Calculated properties

compound; space group; case; functional; electronic permittivity by independent particles with spin-orbit coupling
α-lead fluoride; Pnma; gap: HSE06, wavelength: 589, thickness: 500; PBE with spin-orbit coupling, by independent particles and with the shift to HSE06's gap; 3.75